First-principles data

TlCu4S3 (P4/mmm) / r²SCAN / formation energy: -0.3 eV/atom
Ca3Al2O6 (I4/mmm) / LAK (remark: doubtful: it includes the strain energy of another functional's geometry) / formation energy: -3.3 eV/atom [experiment: Ca3Al2O6 (Pa-3): formation enthalpy -3559 kJ/mol (298 K)]